{"compound": "Zr6PtPb", "space_group": "Pm-3", "method": "r²SCAN", "logarithmic average phonon frequency ω_log in r2SCAN [meV]": 13.5, "defect-free London length λ_L with the r2SCAN functional [nm]": 83, "ξ_clean [nm]": 36, "relative spread of the superconducting gap Δ_k across the Fermi surface in r2SCAN [%]": 28, "λ⟨ω²⟩ (r2SCAN) [meV²]": 195}